DFT results

1. Hf6AuAs2 in #189: MACE-MPA-0 (machine-learned potential) unit cell volume (9 atoms) 176.9 Å³
2. rubidium aluminate in #64: DFT (PBE) unit cell volume (Z = 8) 558.4 Å³, volume per atom 17.45 Å³
3. Fe9O10 in #2: r2SCAN meta-GGA (remark: not the ground state) unit cell volume 190.0 Å³, number of atoms in the cell 19
4. In4Bi3SbS12 in #6: DFT (PBEsol) unit cell volume (Z = 1) 470.0 Å³, volume per atom 23.50 Å³
5. PrNiAs2 in #131: DFT (PBEsol) unit cell volume 155.9 Å³, number of formula units Z 2, volume per atom 19.49 Å³
6. AuInO2 in #194: DFT-LDA unit cell volume (8 atoms) 112.9 Å³, volume per atom 14.11 Å³
7. tellurium in #123: r2SCAN meta-GGA unit cell volume (1 atom) 32.41 Å³, volume per atom 32.41 Å³
8. Li3SbS4 in P-43m: DFT (PBEsol) unit cell volume (8 atoms) 169.9 Å³
9. Ba2Cu3MgF14 in #2: r2SCAN meta-GGA unit cell volume 505.6 Å³, number of atoms in the cell 40
10. PtTiNb2S8 in P3m1: r2SCAN+D3(BJ) unit cell volume (12 atoms) 230.9 Å³
11. RbTlLiMnH6 in P3m1: DFT (PBEsol) unit cell volume 131.1 Å³, number of formula units Z 1
12. NaIn3P2Te2 in #115: DFT-LDA unit cell volume (8 atoms) 241.7 Å³
13. CuCo3 in #187: MACE-MPA-0 (machine-learned potential) unit cell volume (4 atoms) 44.77 Å³
14. CdFeRh4Al2 in #123: r2SCAN meta-GGA unit cell volume 112.2 Å³, number of atoms in the cell 8
15. C28H26Si2 in #2: SevenNet-0+D3(BJ) (machine-learned potential) unit cell volume 603.4 Å³, number of formula units Z 1
16. ZnGe2 in #225: r2SCAN+rVV10 unit cell volume 226.8 Å³, number of formula units Z 4, volume per atom 18.90 Å³